Computed values

crystal & symmetry & system & method & work function [eV] \\
\hline
CaNiGe & P4/nmm & (100)-oriented surface, CaNiGe termination above CaNiGe & r2SCAN & 3.26 \\